compound; space group; case; method; change in cell volume [%]
ordered Cd0.5Hg0.5Se; P4/mmm; under 0.5 GPa pressure; r²SCAN; -0.752
gallium(III) sulfide; R-3m; under 3 GPa pressure; r2SCAN+D3(BJ); -5.807